Simulation summary

We ran DFT-PBE on SiGe5N8 (Pm) and found that its unit cell volume is 172.6 Å³, its number of atoms in the cell is 14 and its volume per atom is 12.33 Å³.
When SrSnOTe (Pnma) is calculated with r2SCAN+rVV10, the cell volume V is 413.1 Å³ and the number of formula units Z is 4.
We ran PET-OMat-S (machine-learned potential) on Y2GaAlC (P4/mmm) and found that its unit cell volume (Z = 1) is 97.08 Å³.
When TcRu2B5 (P-6m2) is calculated with B3LYP, the unit cell volume is 74.48 Å³ and the number of formula units Z is 1.
We ran DFT-r2SCAN on Ta3B2 (Cmmm) and found that its unit-cell volume (Z = 2) is 126.8 Å³ and its volume per atom is 12.68 Å³.
We ran DFT-HSE06 on Pd10ZnAg (C2/m) and found that its unit cell volume is 361.0 Å³ and its number of formula units Z is 2.
When Gd3ScO6 (Cmc21) is calculated with DFT-r2SCAN, the conventional cell volume (Z = 4) is 562.4 Å³.
We ran r2SCAN+rVV10 on Cr9Te (P4/nmm) and found that its conventional cell volume is 314.2 Å³ and its number of atoms in the cell is 20.
We ran MACE-MPA-0 (machine-learned potential) on Pt5Au3 (R-3m) and found that its unit cell volume (hexagonal axes, 24 atoms) is 393.7 Å³ and its volume per atom is 16.40 Å³.
When double perovskite cesium sodium yttrium fluoride is calculated with PET-MAD-S 1.6 (machine-learned potential), the cell volume V (Z = 4) is 733.9 Å³ and the volume per atom is 18.35 Å³.
We ran WC on α-CsSnI3 (Pm-3m) and found that its conventional cell volume (Z = 1) is 237.9 Å³ and its volume per atom is 47.57 Å³.
When boron oxide-I is calculated with DFT-r2SCAN, the cell volume V is 137.4 Å³ and the number of formula units Z is 3.
We ran AM05 on Sr3CaSe8 (P2) and found that its unit cell volume is 333.8 Å³, its number of formula units Z is 1 and its volume per atom is 27.81 Å³.
When ordered AlAs0.25Sb0.75 (P-4m2) is calculated with PET-MAD-S 1.6 (machine-learned potential), the unit cell volume is 222.5 Å³, the number of atoms in the cell is 8 and the volume per atom is 27.81 Å³.
We ran DFT-r2SCAN on BeZn3S4 (P-43m) and found that its volume of the conventional unit cell (Z = 1) is 145.5 Å³.
When LiTi2O4 spinel is calculated with DFT-r2SCAN, the cell volume V (Z = 8) is 590.2 Å³ and the volume per atom is 10.54 Å³.